Simulation summary

formula & space group & theory & average electron effective mass [mₑ] \\
\hline
KPuVO5 & C2/c & r2SCAN meta-GGA & 4.10 \\
AgO$_7$P$_2$V & P2$_1$/c, no. 14 & r²SCAN+U & 34.00 \\
GaH$_3$Rb & Imm2, no. 44 & r2SCAN meta-GGA & 0.77 \\
C$_{12}$H$_{32}$N$_2$O$_9$ & C2, no. 5 & HSE06+D3(BJ) & 1.70 \\